First-principles data

Task: estimate the r²SCAN result for the scandium indium selenide Sc2InSe (R-3m, No. 166).
Answer: energy above hull 63 meV/atom, cohesive energy 4.38 eV/atom, states at Fermi level 0.57 per eV per atom, unenhanced Sommerfeld coefficient 5.40 mJ/(mol K²) and density 5.26 g/cm³

Q: What does r²SCAN give for SnGeMoO6 (P4_2nm, No. 102)?
A: The vibrational entropy (50 K) is 5.4 J/(mol K), the vibrational entropy (100 K) is 27.9 J/(mol K), the vibrational entropy (200 K) is 89.1 J/(mol K), the vibrational entropy (298 K) is 146.7 J/(mol K), the vibrational entropy (600 K) is 279.0 J/(mol K) and the vibrational entropy (1000 K) is 387.0 J/(mol K).

Task: estimate the r²SCAN result for Nb5PdPt4 (P4/mmm).
Answer: energy above hull 16 meV/atom, cohesive energy 6.53 eV/atom, states at Fermi level 0.60 per eV per atom, unenhanced Sommerfeld coefficient 14.1 mJ/(mol K²), density 13.9 g/cm³ and formation energy with spin-orbit coupling -0.623 eV/atom

Q: What does r²SCAN give for Sc4AsP2Se (P2/m, No. 10)?
A: The energy above hull is 5 meV/atom, the cohesive energy is 5.30 eV/atom, the states at Fermi level is 0.23 per eV per atom, the unenhanced Sommerfeld coefficient is 4.40 mJ/(mol K²) and the density is 4.20 g/cm³.

Task: estimate the r²SCAN result for Pd5Au6Zn intermetallic (Immm, No. 71).
Answer: energy above hull 29 meV/atom, cohesive energy 3.72 eV/atom, states at Fermi level 0.31 per eV per atom, unenhanced Sommerfeld coefficient 8.6 mJ/(mol K²), density 15.32 g/cm³ and formation energy with spin-orbit coupling -0.186 eV/atom

Task: estimate the r²SCAN+rVV10 result for Ba10Bi4O3 (I4/mmm).
Answer: energy above hull 20 meV/atom, cohesive energy 4.15 eV/atom, states at Fermi level 0.44 per eV per atom, unenhanced Sommerfeld coefficient 17.7 mJ/(mol K²), density 6.52 g/cm³ and formation energy with spin-orbit coupling -1.724 eV/atom

Q: What does r²SCAN give for Ti4Rh3Ir intermetallic (P4/mmm, No. 123)?
A: The energy above hull is 27 meV/atom, the cohesive energy is 6.10 eV/atom, the states at Fermi level is 1.12 per eV per atom, the unenhanced Sommerfeld coefficient is 21.12 mJ/(mol K²), the density is 9.75 g/cm³ and the formation energy with spin-orbit coupling is -0.825 eV/atom.

Task: estimate the r²SCAN result for Hf2AlN MAX phase.
Answer: isochoric heat capacity (50 K) 19.2 J/(mol K), isochoric heat capacity (100 K) 47.6 J/(mol K), isochoric heat capacity (200 K) 74.0 J/(mol K), isochoric heat capacity (298 K) 85.2 J/(mol K), isochoric heat capacity (600 K) 95.6 J/(mol K) and isochoric heat capacity (1000 K) 98.0 J/(mol K)

Task: estimate the r²SCAN result for Zr2MnRh (P4/mmm).
Answer: energy above hull 61 meV/atom, cohesive energy 5.45 eV/atom, states at Fermi level 0.75 per eV per atom, unenhanced Sommerfeld coefficient 7.12 mJ/(mol K²) and density 7.88 g/cm³

Q: What does r²SCAN give for Fe2NiRuP2 (Pmc21)?
A: The energy above hull is 22 meV/atom, the cohesive energy is 4.95 eV/atom, the states at Fermi level is 0.40 per eV per atom, the unenhanced Sommerfeld coefficient is 5.64 mJ/(mol K²) and the density is 8.12 g/cm³.

Q: What does r²SCAN give for BaMg(SO4)2 (R-3, No. 148)?
A: The isochoric heat capacity (50 K) is 38 J/(mol K), the isochoric heat capacity (100 K) is 92 J/(mol K), the isochoric heat capacity (200 K) is 156 J/(mol K), the isochoric heat capacity (298 K) is 196 J/(mol K), the isochoric heat capacity (600 K) is 257 J/(mol K) and the isochoric heat capacity (1000 K) is 281 J/(mol K).

Q: What does PET-OMAD-S (machine-learned potential) give for BaSrGe (F-43m)?
A: The lowest optical phonon at the zone centre (negative if imaginary) is 102.5 cm⁻¹, the mean linear thermal expansion coefficient at 300 K is 10.18 10⁻⁶/K, the mean Grüneisen parameter at 300 K is 0.742, the heat capacity at constant pressure at 300 K is 74.19 J/(mol K) and the entropy at 298.15 K is 147.48 J/(mol K).

Task: estimate the PBEsol+DMFT result for CoAlGe (P4/nmm).
Answer: electronic heat capacity coefficient γ 5.250 mJ/(mol K²)

Q: What does r²SCAN give for the titanium gallium phosphide Ti4GaP (P4/mcc, No. 124)?
A: The energy above hull is 86 meV/atom, the cohesive energy is 4.89 eV/atom, the states at Fermi level is 0.47 per eV per atom, the unenhanced Sommerfeld coefficient is 6.66 mJ/(mol K²) and the density is 5.24 g/cm³.

Task: estimate the r²SCAN+rVV10 result for amorphous Zn52Al25Ge15In8 oxide (remark: a learned potential made the glass).
Answer: vibrational entropy at 300 K 2.41 k_B per atom and zero-point energy 70.8 meV/atom

Task: estimate the r²SCAN result for ZrNiPt2 intermetallic (I4/mmm, No. 139).
Answer: energy above hull 63 meV/atom, cohesive energy 6.30 eV/atom, states at Fermi level 0.45 per eV per atom, unenhanced Sommerfeld coefficient 4.20 mJ/(mol K²), density 14.61 g/cm³ and formation energy with spin-orbit coupling -0.857 eV/atom